tetragonal MgNi4P2 (P42/mnm) | r2SCAN | modulus of rigidity (G) 64.1 GPa | Young's modulus E 171 GPa | Poisson's ratio 0.34 | ρ 6.33 g/cc | K 175 GPa | elastic anisotropy (universal index) 0.12
trigonal CaZn2N2 (P-3m1), evaluated at temperature T = 300 K | r2SCAN | median MFP of heat-carrying phonons 46 nm | thermal-conductivity-weighted median phonon group velocity 3.7 km/s | median lifetime of heat-carrying phonons 9.7 ps
monoclinic Ca2Au2Ga (C2/m) | r2SCAN | average Bader volume of Ca 14.7 Å³ | average Bader volume of Au 33.6 Å³ | average Bader volume of Ga 19.7 Å³
orthorhombic indium monosulfide (Pnnm) | r2SCAN | energy separation between the two highest valence bands 0.51 eV
orthorhombic HfCo6Ga6 (Immm) | r2SCAN (remark: metallic, and in good metals electrons carry most of the heat) | B/G 1.81 | speed of sound (longitudinal) 5.41 km/s | shear wave velocity 3.06 km/s | average elastic wave velocity vm 3.40 km/s | T_Debye 428 K | lower limit of lattice thermal conductivity 1.1 W/m-K
orthorhombic Mg2ZnSeS2 (Cmc21), holes | r²SCAN with spin–orbit coupling | maximum PF/τ at 300 K 8.0 ×10¹⁰ W/(m K² s) | maximum PF/τ at 600 K 23 ×10¹⁰ W/(m K² s) | maximum PF/τ at 900 K 35 ×10¹⁰ W/(m K² s)
Zr2(CN2)N2 (Immm) | the RPA on formation and cohesion (on r²SCAN's orbitals) (remark: from hcp Zr) | energy of formation from the elements within the RPA -1.07 eV per atom
monoclinic In4SiS4 (Cc) | r²SCAN+rVV10 | In 5s orbital occupancy per atom 1.5 | centre of gravity of the occupied In 5s states with respect to the top of the valence band -3.87 eV | In 5p orbital occupancy per atom 1.3 | Si 3p orbital occupancy per atom 2.2 | S 3p orbital occupancy per atom 4.6 | centre of gravity of the occupied S 3p states with respect to the top of the valence band -3.67 eV
Sc2Cu4Ga3 (Cmce) | r2SCAN | Ga 4p orbital occupancy per atom 2.7 | centroid of the occupied Ga 4p PDOS (EF = 0) -3.31 eV
cubic InGa7As8 (F-43m) | Boltzmann equation in r²SCAN | κph anisotropy ratio (max/min, 300 K, r2SCAN-BTE) 1.00 | smallest eigenvalue of the κL tensor at 300 K (r2SCAN-BTE) 24.94 W/m-K | average relative linewidth ⟨Γ/ω⟩ at 300 K from the r2SCAN phonon Boltzmann equation 0.54 % | r2SCAN BTE lattice thermal conductivity at 300 K, averaged over x, y and z 24.94 W/m-K
triclinic Tl2PbTcCl8 (P-1) | HSE06 | calculated VBM–CBM gap 2.30 eV
monoclinic Ba2Sn3O8 (C2/m), point defect Sn_Ba | r²SCAN with HSE06 band edges (remark: further charges may be stable) | transition level (2+/0) above Ev 1.70 eV | transition level (2+/0) below Ec 2.17 eV